First-principles data

Within r2SCAN meta-GGA, tetragonal intermetallic Cu₄Au₅Al (P4/mmm, #123) is found to have a perceptual lightness L* of 88, an a* value of 2, a b* (CIELAB color) of 14 and a chroma in the CIE L*a*b* colour space of 14.

monoclinic Cr₂Ca₃Si₄O₁₄ (C2/c, #15) was studied in r²SCAN+U shifted to the HSE06 gap, where its RI (long-wavelength limit) equals 1.75, its electronic dielectric constant equals 3.05, its n(589 nm) equals 1.77, its birefringence Δn at long wavelengths equals 0.039, its Δn at 589 nm equals 0.043 and its constringence equals 53.